Computed values

NbZrHf2N4 (Pmmm, no. 47) | r²SCAN+D3(BJ) | conventional cell volume: 91.03 Å³ | number of formula units Z: 1 | volume per atom: 11.38 Å³
ZnCr4SiC2 (P-6m2, no. 187) | PET-OMAD-S (machine-learned potential) | conventional cell volume: 83.87 Å³ | number of atoms in the cell: 8
MnP-type NiSi (Pnma) | GGA-PBE | conventional cell volume (Z = 4): 97.76 Å³
AlInMgO4 (R3m, no. 160) | GGA-PBEsol | conventional cell volume (hexagonal axes): 234.6 Å³ | number of atoms in the cell: 21
SnIrMn2Sc3Ge2 (Amm2, no. 38) | MACE-MPA-0 (machine-learned potential) | conventional cell volume (18 atoms): 317.4 Å³ | volume per atom: 17.64 Å³
CrK3O4 (Pnma, no. 62) | r²SCAN+U | conventional cell volume: 544.3 Å³ | number of atoms in the cell: 32
AuGa2Te4 (I4/m) | r²SCAN | conventional cell volume (14 atoms): 428.0 Å³
ZnPt3O4 (Cmmm) | r²SCAN | conventional cell volume (Z = 2): 202.2 Å³
C2SiN4 (Pm, no. 6) | SevenNet-l3i5+D3(BJ) (machine-learned potential) | conventional cell volume: 103.4 Å³ | number of atoms in the cell: 14
Hf4C3N (Pm-3m) | GGA-PBEsol | conventional cell volume (8 atoms): 96.20 Å³
ReV11B8 (P2/m, no. 10) | GGA-PBE | conventional cell volume (Z = 1): 199.8 Å³
CoScO3 (R-3c, no. 167) | GGA-PBEsol | conventional cell volume (hexagonal axes, 30 atoms): 277.4 Å³
NiWZr2 (P4/mmm, no. 123) | SevenNet-l3i5 (machine-learned potential) | conventional cell volume: 70.79 Å³ | number of formula units Z: 1 | volume per atom: 17.70 Å³
Pt5Co6Ti (Cmmm, no. 65) | EAM (force field) | conventional cell volume: 312.7 Å³ | number of formula units Z: 2
InBa5 (P4/mmm, no. 123) | MACE-MPA-0 (machine-learned potential) | conventional cell volume (6 atoms): 328.6 Å³
Ga3InCu2Te8 (F222, no. 22) | MACE-MPA-0 (machine-learned potential) | conventional cell volume: 1751 Å³ | number of formula units Z: 4
GaAg2BS4 (I-4, no. 82) | LDA | conventional cell volume (16 atoms): 285.2 Å³ | volume per atom: 17.82 Å³
Hf2BiKO6 (Amm2, no. 38) | SevenNet-0 (machine-learned potential) | conventional cell volume (Z = 2): 288.9 Å³ | volume per atom: 14.44 Å³
C20H20F6O4PS12 (P-1, no. 2) | HSE06+D3(BJ) | conventional cell volume (Z = 1): 736.5 Å³ | volume per atom: 11.69 Å³
TcVO4 (I4_1md, no. 109) | r²SCAN+U | conventional cell volume: 251.8 Å³ | number of formula units Z: 4
PtZr2Si2 (P4/mbm, no. 127) | PET-OMat-S (machine-learned potential) | conventional cell volume (Z = 2): 169.6 Å³
In4Pd3RhBa2 (P-4m2, no. 115) | r²SCAN | conventional cell volume (Z = 1): 244.0 Å³ | volume per atom: 24.40 Å³
MnHf2 (I4/mmm, no. 139) | HSE03+SOC | conventional cell volume (6 atoms): 108.6 Å³ | volume per atom: 18.10 Å³
Mg3HfSn4I18 (C2) | HSE | conventional cell volume: 2337 Å³ | number of atoms in the cell: 52